Calculated properties

intermetallic Ni3Pt in P6_3/mmc by GGA-PBEsol => unit cell volume 93.34 Å³, number of formula units Z 2
InVO4 (indium vanadium oxide) in Cmmm by MACE-MPA-0 (machine-learned potential) => unit cell volume 140.8 Å³, number of atoms in the cell 12
SrMn2PtTe6 in P1 by r²SCAN => unit cell volume 2522 Å³, number of atoms in the cell 80
Ti2NbGe2 (titanium niobium germanide) in P4/mbm by r²SCAN => unit-cell volume 161.6 Å³, number of atoms in the cell 10
Ba4Sc2TaNbO12 in I4/mmm by MACE-MPA-0 (machine-learned potential) => unit cell volume 581.3 Å³, number of formula units Z 2
ErTlS2 (erbium thallium sulfide) in R-3m by GGA-PBEsol => unit-cell volume (hexagonal axes, Z = 3) 294.2 Å³, volume per atom 24.52 Å³
intermetallic TaRh in Pm-3m by DFT-LDA => unit cell volume (2 atoms) 30.79 Å³
Ga7AlP4Bi4 in R3m by SevenNet-l3i5 (machine-learned potential) => cell volume (hexagonal axes) 1261 Å³, number of atoms in the cell 48
Cs5LiAs2 (cesium lithium arsenide) in P6_3/mmc by r2SCAN+rVV10 => unit cell volume 679.7 Å³, number of formula units Z 2, volume per atom 42.48 Å³
KRbCdSiS4 in I222 by SevenNet-l3i5+D3(BJ) (machine-learned potential) => unit-cell volume 394.0 Å³, number of atoms in the cell 16
intermetallic YCuGa in Pnma by r²SCAN => unit-cell volume 225.6 Å³, number of formula units Z 4, volume per atom 18.80 Å³
Ag2MoO4 (silver molybdenum oxide) in Fd-3m by r²SCAN => volume of the unit cell 804.7 Å³, number of atoms in the cell 56
Na2CdSTe in P3m1 by HSE => volume of the unit cell (Z = 1) 132.9 Å³
BaCuP (barium copper phosphide) in P6_3/mmc by HSE => cell volume V 141.3 Å³, number of atoms in the cell 6
K2Mo3O10 (potassium molybdenum oxide) in C2/c by r²SCAN => unit cell volume (60 atoms) 977.4 Å³
Zn4TeO3 in P-43m by GGA-PBE => volume of the conventional unit cell (Z = 1) 126.5 Å³, volume per atom 15.81 Å³
V20Si4C7P in Cmm2 by r²SCAN => volume of the conventional unit cell (64 atoms) 694.4 Å³
In4AlAs4Sb in Imm2 by r²SCAN => unit cell volume 569.8 Å³, number of atoms in the cell 20
Al3Ga2Sb2As3 in Cm by GGA-PBEsol => unit cell volume 500.8 Å³, number of atoms in the cell 20
intermetallic PtCuAl2 in I-4m2 by MS-PBEl => conventional cell volume 109.6 Å³, number of formula units Z 2, volume per atom 13.70 Å³
HfNiSi2 (hafnium nickel silicide) in Pmn2_1 by HISS+SOC => cell volume V 110.2 Å³, number of formula units Z 2
IrPd2NiGe2 (iridium palladium nickel germanide) in P-4m2 by GGA-PBE => volume of the unit cell (6 atoms) 89.49 Å³
SrCa2P2 (strontium calcium phosphide) in P-3m1 by SevenNet-l3i5 (machine-learned potential) => volume of the unit cell (5 atoms) 143.9 Å³
YAgO2 in P63/mmc by DFT-LDA => unit cell volume 125.5 Å³, number of formula units Z 2, volume per atom 15.69 Å³
Co3PtGeSi3 in R3 by GGA-PBE => conventional cell volume (hexagonal axes) 292.8 Å³, number of formula units Z 3
intermetallic NiCu4 in I4/m by PET-OMAD-S (machine-learned potential) => volume of the unit cell (Z = 2) 110.7 Å³
HfZrTaNb2N5 in Imm2 by SevenNet-0 (machine-learned potential) => volume of the conventional unit cell (Z = 2) 229.3 Å³
intermetallic NbCrMo4 in Cmmm by HSE => cell volume 181.1 Å³, number of atoms in the cell 12
AlTaO4 (aluminum tantalum oxide) in C2/m by PET-OMAD-S (machine-learned potential) => conventional cell volume (24 atoms) 283.0 Å³
ScAgC (scandium silver carbide) in I4mm by r²SCAN => unit cell volume 441.0 Å³, number of formula units Z 10
Hf3MoC4 (hafnium molybdenum carbide) in I4/mmm by GGA-PBEsol => volume of the unit cell 185.7 Å³, number of formula units Z 2, volume per atom 11.61 Å³
ordered IrGe0.125Si0.875 in Cm by MACE-MPA-0 (machine-learned potential) => volume of the unit cell 467.7 Å³, number of atoms in the cell 32